Q: What does vdW-DF3-opt1 give for Sc2CF2 (space group P-3m1)?
A: The unit cell volume (Z = 1) is 61.33 Å³.

Task: estimate the r²SCAN+rVV10 result for FrNbBr6 (space group C2/c).
Answer: cell volume V (Z = 4) 1060 Å³ and volume per atom 33.14 Å³

Task: estimate the PET-OMat-S+D3(BJ) (machine-learned potential) result for HfSe2 (space group C2/m).
Answer: unit-cell volume 295.2 Å³ and number of atoms in the cell 12

Task: estimate the r²SCAN+rVV10 result for Ca2AlO3Cl (space group P4/nmm).
Answer: unit-cell volume (Z = 2) 188.3 Å³ and volume per atom 13.45 Å³